First-principles data

According to r2SCAN, orthorhombic PbSe4Sr3 [Pmmm, No. 47] has a lowest ω_opt(Γ) (< 0 if imaginary) of 23.29 cm-1, a mean high-frequency relative permittivity of 6.315 and a polarization-averaged long-wavelength refractive index of 2.513.